First-principles data

crystal & space group & method & ΔH$_f$ [eV per atom] & lab value \\
\hline
Y$_6$Ni$_2$Pt & Immm & r²SCAN & -0.47 & - \\
monoclinic silver carbonate & - & BEEF-vdW & -0.82 & formation enthalpy = -505.8 kJ/mol (298 K) \\